formula; symmetry; method; volume of the conventional unit cell (Z = 1) [Å³]
B2 RuZr; Pm3̄m; DFT (LDA); 32.84